Simulation summary

With DFT (r2SCAN), we obtain for Li₂HfWO₆ (No. 146) a unit cell volume (hexagonal axes) of 318.6 Å³ and a number of atoms in the cell of 30.
With BLYP+D3(BJ), we obtain for Cd8SeTe7 (P-4m2) a unit cell volume of 533.5 Å³ and a number of formula units Z of 1.
With DFT (r2SCAN), we obtain for BeCd₂S₃ (No. 119) a unit cell volume (12 atoms) of 255.5 Å³.
With PET-OMAD-S (machine-learned potential), we obtain for Ge₂Si (No. 119) a unit cell volume of 260.4 Å³ and a number of formula units Z of 4.
With r²SCAN+U, we obtain for CrRu₂O₆ (No. 136) a unit cell volume (Z = 2) of 186.3 Å³ and a volume per atom of 10.35 Å³.
With optB88-vdW, we obtain for Ge₃Si₃N₈ (No. 44) a unit cell volume of 266.8 Å³, a number of formula units Z of 2 and a volume per atom of 9.527 Å³.
With DFT (r2SCAN), we obtain for RbKZn₂F₆ (No. 225) a unit cell volume of 544.3 Å³, a number of formula units Z of 4 and a volume per atom of 13.61 Å³.
With PET-OMat-S (machine-learned potential), we obtain for Mo₂Ir₃Co₃ (No. 6) a unit cell volume of 105.8 Å³ and a number of formula units Z of 1.